Computed values

NbTeSe (space group P63mc) | r2SCAN, from the optical spectrum | Drude plasma energy ħω_p: 2.70 eV
Na4Li8Sn3Bi (space group Pm-3m) | r2SCAN, from the optical spectrum | Drude plasma energy ħω_p: 3.86 eV
BaAg2 (space group P6/mmm) | r2SCAN, from the optical spectrum | Drude plasma energy ħω_p: 4.07 eV
LiCu2GaS4 (space group I-4) | r2SCAN, from the optical spectrum | Drude plasma energy ħω_p: 2.83 eV
Ni2Zn2Ge (space group P-3m1) | r2SCAN, from the optical spectrum | Drude plasma energy ħω_p: 6.16 eV
Li2Ti3O6 (space group Fddd) | r2SCAN, from the optical spectrum | Drude plasma energy ħω_p: 2.83 eV